{"compound": "tetragonal Mn-Be-Al compound Mn2Be2Al", "space_group": "I4/mmm, no. 139", "method": "r²SCAN", "density [g/cm³]": 4.16, "energy above competing phases [meV/atom]": 425, "cohesive energy [eV/atom]": 3.38, "states at Fermi level [per eV per atom]": 0.38}
{"compound": "hexagonal BeNdON", "space_group": "P6_3mc, no. 186", "method": "r²SCAN", "density [g/cm³]": 4.70}